Simulation summary

MACE-MPA-0 (machine-learned potential) gives GeSi$_{2}$ [P3m1] a unit-cell volume (6 atoms) of 127.7 Å³ and a volume per atom of 21.29 Å³.
r2SCAN+rVV10 predicts that ScSbSe$_{2}$ [P2$_{1}$/m] has a unit-cell volume of 881.0 Å³ and a number of formula units Z of 8.
DFT-r2SCAN gives chalcopyrite LiInTe$_{2}$ [I-42d] a unit-cell volume (Z = 4) of 534.2 Å³.
DFT (LDA) gives copper mercury oxide (Cu$_{2}$HgO$_{4}$) [I4$_{1}$/amd] a unit-cell volume (28 atoms) of 329.8 Å³.
DFT-r2SCAN gives intermetallic Ag$_{3}$Cu$_{5}$ [Cmmm] a unit-cell volume (Z = 2) of 219.5 Å³ and a volume per atom of 13.72 Å³.
DFT (LDA) gives TaTiPN [I-4m2] a unit-cell volume (Z = 4) of 202.5 Å³.
DFT-r2SCAN gives PbCdTeO$_{6}$ [C2] a unit-cell volume (54 atoms) of 715.5 Å³.
PET-OMat-S (machine-learned potential) gives intermetallic Mg$_{3}$Ga [Pm-3m] a unit-cell volume (4 atoms) of 81.93 Å³.
DFT (LDA) gives intermetallic ZnRh$_{2}$ [Fd-3m] a unit-cell volume (24 atoms) of 348.9 Å³ and a volume per atom of 14.54 Å³.
HSEsol predicts that Zn$_{4}$SbPI$_{2}$ [I-4] has a unit-cell volume (Z = 2) of 443.2 Å³ and a volume per atom of 27.70 Å³.
r2SCAN+rVV10 predicts that Ca3TlBi2 [P4/mmm] has a unit-cell volume of 178.9 Å³ and a number of atoms in the cell of 6.
DFT-r2SCAN predicts that intermetallic La$_{6}$RhIrPt$_{2}$ [R3] has a unit-cell volume (hexagonal axes, 30 atoms) of 932.1 Å³ and a volume per atom of 31.07 Å³.
DFT-r2SCAN predicts that CsAg(OH)$_{2}$ [C2] has a unit-cell volume (Z = 2) of 205.9 Å³.
MS1 predicts that cesium gold hydride (Cs$_{2}$AuH) [R-3m] has a unit-cell volume (hexagonal axes) of 506.0 Å³ and a number of atoms in the cell of 12.
PET-OMAD-S+D3(BJ) (machine-learned potential) gives InGaAl2Se6 [Cm] a unit-cell volume of 458.5 Å³, a number of formula units Z of 2 and a volume per atom of 22.93 Å³.
DFT-HSE06 predicts that intermetallic Pt$_{2}$NiAl$_{4}$ [R-3m] has a unit-cell volume (hexagonal axes) of 309.8 Å³ and a number of formula units Z of 3.
DFT (LDA) gives K$_{2}$Ca$_{2}$PAs [P4mm] a unit-cell volume of 179.4 Å³ and a number of atoms in the cell of 6.
DFT (LDA) gives ordered Sb$_{2}$S$_{1.5}$Te$_{1.5}$ [C2/m] a unit-cell volume (20 atoms) of 563.8 Å³ and a volume per atom of 28.19 Å³.
DFT-PBE gives Cu$_{3}$TaSe$_{2}$S$_{2}$ [Cmm2] a unit-cell volume (Z = 2) of 358.8 Å³ and a volume per atom of 22.43 Å³.
DFT-PBEsol predicts that lithium titanium tungsten oxide (Li$_{2}$TiWO$_{6}$) [R3] has a unit-cell volume (hexagonal axes, Z = 3) of 313.6 Å³ and a volume per atom of 10.45 Å³.
r2SCAN+rVV10 gives In$_{2}$TeS$_{2}$ [Cc] a unit-cell volume (20 atoms) of 582.8 Å³.
MACE-MPA-0 (machine-learned potential) gives intermetallic Fe$_{4}$Ni$_{8}$In$_{3}$Ga [Pm-3m] a unit-cell volume of 213.6 Å³ and a number of atoms in the cell of 16.
r2SCAN+rVV10 predicts that GeRu2O7 [C2/c] has a unit-cell volume (Z = 4) of 402.8 Å³.
SevenNet-0 (machine-learned potential) gives lead tin titanium oxide (Pb$_{2}$SnTi$_{3}$O$_{9}$) [P-3m1] a unit-cell volume (15 atoms) of 187.0 Å³ and a volume per atom of 12.47 Å³.